Simulation summary

At the r2SCAN level, BaSrMgTaO6 [F-43m] shows a Re εr at 633 nm wavelength of 2.3 and an ε2 at 633 nm of 0.19.
According to PBEsol+DMFT at 600 K, orthorhombic CuGeO3 [Pmma] (double counting: following, bands: pbesol, kelvin: 600) has a magnetic-ion character at the poorer band edge in DMFT, set to 0 if gapless or if a wide band determines the gap of 0.00 %.